DFT results

Rb₂SiAs₂ (space group Ibam, No. 72) | r2SCAN | volume of the unit cell: 650.6 Å³ | number of formula units Z: 4
NiWHf₂ (space group P4/mmm, No. 123) | PBEsol | unit cell volume: 67.09 Å³ | number of atoms in the cell: 4
CaAu3Ni2 (space group P6/mmm) | vdW-DF-cx | volume of the conventional unit cell (6 atoms): 107.2 Å³ | volume per atom: 17.87 Å³
Ni₂CaF₈ (space group I422, No. 97) | PBE+U | cell volume (Z = 2): 294.4 Å³
GaSb (space group Pa3̄, No. 205) | PBEsol | unit-cell volume (16 atoms): 415.8 Å³ | volume per atom: 25.99 Å³
GaFe₂ (space group I4/mmm, No. 139) | r2SCAN | cell volume (6 atoms): 74.46 Å³ | volume per atom: 12.41 Å³
AlFe₂Re (space group F4̄3m, No. 216) | r2SCAN-L | cell volume (Z = 4): 203.3 Å³
LaI3 (space group P63/m) | r2SCAN | unit cell volume: 328.7 Å³ | number of atoms in the cell: 8
Nb5W2 (space group R-3m) | PBEsol | unit cell volume (hexagonal axes): 354.6 Å³ | number of formula units Z: 3
Ag₂Br₃ (space group R3̄c, No. 167) | SevenNet-0 (machine-learned potential) | volume of the conventional unit cell (hexagonal axes): 815.6 Å³ | number of atoms in the cell: 30
Cu₆LaSr₂ (space group P6/mmm, No. 191) | r2SCAN | conventional cell volume: 194.0 Å³ | number of formula units Z: 1
Ga₂V₅ZrN₂ (space group Amm2, No. 38) | PBEsol | volume of the unit cell: 247.5 Å³ | number of atoms in the cell: 20
In₄YN₅ (space group I4̄m2, No. 119) | HSE06 | volume of the conventional unit cell (20 atoms): 319.6 Å³
NiZr₆Ge₂ (space group P6̄2m, No. 189) | PBEsol | cell volume (9 atoms): 171.8 Å³
RuMnP₂ (space group P2₁/m, No. 11) | rev-vdW-DF2 | cell volume V (8 atoms): 98.93 Å³ | volume per atom: 12.37 Å³
Ta₂Ca₂O₇ (space group P2₁, No. 4) | r2SCAN | cell volume (Z = 4): 561.9 Å³